Ca4AgAs (P2/m) was studied in r2SCAN+D3(BJ), where its unit cell volume (Z = 1) equals 202.1 Å³. O3-NaScO2 (R-3m) was studied in HSE, where its unit-cell volume (hexagonal axes) equals 141.0 Å³ and its number of formula units Z equals 3. B1 aluminum nitride was studied in WC, where its unit cell volume (Z = 4) equals 67.02 Å³ and its volume per atom equals 8.378 Å³. NaBa2ReH6 (Fm-3m) was studied in r²SCAN, where its unit cell volume (40 atoms) equals 547.6 Å³. ZrV2S3Se3 (P3m1) was studied in rVV10, where its unit cell volume equals 191.1 Å³ and its number of formula units Z equals 1. Cs2NiTeO6 (P-3m1) was studied in r²SCAN, where its cell volume V (10 atoms) equals 183.1 Å³. Within PET-MAD-S 1.6 (machine-learned potential), Ba3NF3 (P21/m) is found to have a cell volume V (14 atoms) of 321.6 Å³. Within r²SCAN, beta-PrZnPO (R-3m) is found to have a cell volume (hexagonal axes, 24 atoms) of 435.4 Å³. Within AM05, Li2F (P-3m1) is found to have a unit-cell volume of 36.90 Å³ and a number of atoms in the cell of 3. Within GGA-PBEsol, L12 Ni3Sn (Pm-3m) is found to have a volume of the unit cell (Z = 1) of 49.72 Å³. lithium hexachloroiridate(IV) (Li2IrCl6) (R-3) was studied in optPBE-vdW, where its unit cell volume (hexagonal axes, 27 atoms) equals 577.0 Å³ and its volume per atom equals 21.37 Å³. Within PBE+U, HoEuGa6 (P6_3/mmc) is found to have a volume of the conventional unit cell (Z = 2) of 325.0 Å³ and a volume per atom of 20.31 Å³. Nb6PdGa (Pm-3) was studied in r²SCAN, where its conventional cell volume (Z = 1) equals 137.7 Å³. perovskite barium zirconium sulfide (Pnma) was studied in r²SCAN, where its volume of the conventional unit cell (20 atoms) equals 502.9 Å³. Within r2SCAN+SOC, BaGa2Si2 (Cmcm) is found to have a unit-cell volume (20 atoms) of 458.6 Å³ and a volume per atom of 22.93 Å³. Within r²SCAN, Ti3Rh3Ga2 (R3m) is found to have a unit cell volume (hexagonal axes, 24 atoms) of 347.3 Å³.